At the r²SCAN level, Mn7Ge (Imm2) shows a net moment per formula unit of 0.00 μB.
At the r2SCAN+rVV10 level, CsKI2 (P4/nmm) shows a total magnetization per formula unit of 0.00 Bohr magnetons.
At the r2SCAN+U level, CrAl2HgF8 (No. 65) shows a magnetic moment per formula unit of 0.00 μB.
At the LDA level, AlCo5 (No. 189) shows a magnetic moment of 6.13 μB per formula unit.
According to HSE06, BiAgCuF8 (No. 8) (remark: another spin order may be lower) has a magnetic moment of 1.00 μB/formula unit.
At the HSE06 level, VPd3 (P63/mmc) (remark: doubtful: the cells may be in different spin or electronic states, so their differences needn't come from the stated change; other calculations of this phase find no net moment) shows a net magnetic moment of 1.98 μB per formula unit.
According to r²SCAN, Li2MgZrO4 (I-4m2) has a total spin moment of 0.00 μB/formula unit.
At the r²SCAN level, WB2C2 (No. 187) shows a magnetic moment of 0.00 μB/formula unit.